Task: estimate the r2SCAN+U result for Sr2MnPtO6 [I4/m].
Answer: average QTAIM charge of Sr 1.63 e, average QTAIM charge of Mn 1.97 e, average QTAIM charge of Pt 1.65 e and average QTAIM charge of O -1.15 e

Task: estimate the r2SCAN result for K2Zn3SiAs4 [C222].
Answer: electron effective mass m_n* (density of states) 0.38 mₑ, effective conduction band density of states (300 K) 5.9e+18 cm^-3, spacing of the two lowest CBs 1.08 eV, hole effective mass 0.63 mₑ, density of states effective mass of holes 5.0 mₑ and effective density of states in the valence band at 300 K 2.8e+20 cm^-3

Task: estimate the HSE06 result for Ti2O3 [Cm].
Answer: calculated minimum direct band gap 1.81 eV

Q: What does r2SCAN give for Ca4Ag3Zn [Pmm2]?
A: The Im ε_inter at ħω = 3 eV is 2.9 and the Im ε_inter at ħω = 5 eV is 2.7.

Q: What does r2SCAN give for Au8Zn2Al [C2/m]?
A: The intraband plasma frequency is 6.59 eV, the v_F,rms is 10.1 ×10⁵ m/s, the bulk resistivity × electron mean free path is 12.2 ×10⁻¹⁶ Ω m², the min. plasma freq. is 5.97 eV, the largest intraband plasma frequency is 7.16 eV and the resistivity × MFP along the best axis is 10.7 ×10⁻¹⁶ Ω m².

Task: estimate the r2SCAN+rVV10 with HSE06 band edges result for Se vacancy in Mo2Se3S [P3m1] (site 1a at 0 0 0.62) (remark: further charges may be stable).
Answer: acceptor level (0/-) above E_v 1.07 eV and acceptor level (0/-) below E_c 0.15 eV

Q: What does r2SCAN+U give for Cu2MnV3(PO4)6 [P1]?
A: The minimum phosphorus–oxygen bond distance d_min is 1.49 Å, the minimum vanadium–oxygen bond distance d_min is 1.83 Å, the minimum manganese–oxygen bond distance d_min is 1.87 Å and the minimum copper–oxygen bond distance d_min is 2.02 Å.

Q: What does r2SCAN give for Pd5Zn [P-62m]?
A: The cell volume per atom is 14.7 Å³/atom.

Task: estimate the HSE06 + SOC result for the In0.4375Ga0.5625P/ZnS0.4375Se0.5625 interface, strained to GaAs (110) (remark: this method failed a lab check: barrier for electrons).
Answer: electron barrier from In0.4375Ga0.5625P into ZnS0.4375Se0.5625 -0.131 eV

Task: estimate the r2SCAN + SOC result for holes in the valence band of Ruddlesden–Popper Ba3Zr2O7.
Answer: thermopower at 600 K for a doping level of 1e+18 cm⁻³ 840 μV/K, thermopower at 600 K for a doping level of 1e+19 cm⁻³ 642 μV/K, thermopower at 600 K for a doping level of 1e+20 cm⁻³ 444 μV/K and thermopower at 600 K for a doping level of 1e+21 cm⁻³ 247 μV/K

Q: What does Boltzmann equation in r2SCAN give for Lu6TcO12 [R-3] (temperature: 300)?
A: The mean relative phonon linewidth at 300 K (r2SCAN) is 3.7 % and the ratio of coherence conductivity κ_c to total lattice thermal conductivity κ_L at 300 K (BTE with the r2SCAN functional) is 23.47 %.

Q: What does r2SCAN+rVV10 give for a disordered solid solution of Ca4Bi0.467Sb1.533O [I4/mmm]?
A: The formation energy per atom is -1.85 eV/atom.

Task: estimate the r2SCAN+rVV10 result for the (0 1 1) surface of Ba3As14 [P2_1/c] (outermost layer As, subsurface a half-occupied layer of As, Ba, As, As and 2 As, from the bulk band edges).
Answer: surface IP 4.88 eV

Task: estimate the r2SCAN result for CrPaO5 [C2].
Answer: E_hull 146 meV atom⁻¹, atomization energy per atom 6.17 eV/atom, density ρ 6.74 g cm⁻³ and SOC-corrected formation energy -2.752 eV/atom

Q: What does r2SCAN give for Na3In3RhO8 [R-3m]?
A: The m_e* is 4.60 mₑ.

Task: estimate the BEEF-vdW result for a neutral Sn vacancy (site 1 of 6) in Sn3SiGe4 [Cm] (48-atom cell, from the pure elements) (remark: doubtful: it includes the strain energy of another functional's geometry).
Answer: E_f 0.87 eV

Q: What does HSE06 give for orthorhombic Zr3N4?
A: The lattice thermal conductivity along the a axis at 300 K from the Boltzmann transport equation with HSE06 is 3.31 W m⁻¹ K⁻¹, the κ_ph,b (300 K, HSE06 BTE) is 8.62 W m⁻¹ K⁻¹, the lattice part of the thermal conductivity parallel to c at 300 K (Boltzmann transport theory, HSE06 hybrid DFT) is 3.88 W m⁻¹ K⁻¹, the HSE06 BTE mean free path Λ_50 at 50% thermal conductivity accumulation at 300 K is 11.7 nm, the κ_L,avg (300 K, isotopically pure, BTE, HSE06) is 5.35 W m⁻¹ K⁻¹ and the HSE06-BTE ratio of four-phonon to total scattering for heat-conducting modes at T = 300 K is 7.7 %.

Q: What does r2SCAN+rVV10 give for CdSnBi2 [Fm-3m]?
A: The number of electrons in occupied 4d states per Cd atom is 10, the normalized first moment of the occupied Cd 4d projected density of states about E_F is -9.18 eV, the number of electrons in occupied 5s states per Sn atom is 1.8, the normalized first moment of the occupied Sn 5s projected density of states about E_F is -6.44 eV, the number of electrons in occupied 5p states per Sn atom is 2.3 and the number of electrons in occupied 6s states per Bi atom is 1.9.

Task: estimate the r2SCAN result for C6H10N18O4 [P21/c].
Answer: r2SCAN band gap without spin-orbit coupling 2.33 eV

Q: What does r2SCAN give for CrZn2Ga [P4/mmm]?
A: The optical dielectric constant (real part, 633 nm) is 12 and the imaginary dielectric function ε_2(633 nm) is 24.

Task: estimate the Hartree-Fock result for Ag2CdGeSeTe3 [Cm] (-1% uniaxial strain along [100]).
Answer: cell volume per atom 34.7 Å³/atom

Task: estimate the r2SCAN result for the (0 0 1) surface of Ti3WMo2B4 [Amm2].
Answer: surface energy γ 3.39 J m-2

Task: estimate the r2SCAN result for Hf2TiPt9 [P4/mmm] (remark: metallic, and in good metals electrons carry most of the heat).
Answer: B/G 2.13, longitudinal speed of sound 4.66 km s⁻¹, transverse sound velocity 2.51 km s⁻¹, average speed of sound 2.80 km s⁻¹, Debye temp. 332 K and κ_ph,min 0.86 W m⁻¹ K⁻¹

Q: What does r2SCAN give for Mo3N2 [P6_3/mmc]?
A: The calculated band gap is 0.00 eV.

Task: estimate the r2SCAN result for LaPdHg [P-62m].
Answer: 11 component of the elastic stiffness tensor in Voigt notation 114 GPa, 12 component of the elastic stiffness tensor in Voigt notation 68.7 GPa, 13 component of the elastic stiffness tensor in Voigt notation 68.6 GPa, 33 component of the elastic stiffness tensor in Voigt notation 102 GPa and 44 component of the elastic stiffness tensor in Voigt notation 31.0 GPa

Task: estimate the HSE06 + SOC result for holes in the valence band of Sr2TiSnO6 [C2/m].
Answer: thermopower at 300 K for a doping level of 1e+18 cm⁻³ 687 μV/K, thermopower at 300 K for a doping level of 1e+19 cm⁻³ 489 μV/K, thermopower at 300 K for a doping level of 1e+20 cm⁻³ 294 μV/K and thermopower at 300 K for a doping level of 1e+21 cm⁻³ 130 μV/K

Q: What does PBEsol give for MnZnS2 [P3m1] (spin-restricted)?
A: The total energy relative to the ferromagnetically initialized calculation is 757.9 meV per Mn atom.

Task: estimate the HSE06 result for Ga2AlP2As [I-4m2] (at 4 gigapascals).
Answer: calculated band gap 2.05 eV

Task: estimate the PET-OMAD-S (machine-learned potential) result for MgZn2Bi2 [P-3m1].
Answer: formation energy per atom 0.03 eV/atom

Q: What does r2SCAN give for MgCo5Zn7 [Imm2]?
A: The cell volume per atom is 13.4 Å³/atom.

Task: estimate the HISS result for ZrTiSi [P4/nmm].
Answer: density of states within about 0.4 eV of the Fermi energy 0.575 states/eV per atom

Q: What does r2SCAN+rVV10 give for La2OCl3 [C2/m]?
A: The effective hole mass along a direction tilted 14° from the c axis is 15 mₑ, the hole eff. mass (14° from bc-plane normal) is 32 mₑ and the effective hole mass parallel to b is 38 mₑ.